DFT results

| Crystal | Symmetry | Case | Method | Electron band mass [m_e] |
|---|---|---|---|---|
| HgGaTeI | P3m1 | ultrathin sheet, 2 layers | HSE06+D3 | 0.13 |
| In2Ga3P4As | R3m | - | HSE06 hybrid DFT | 0.11 |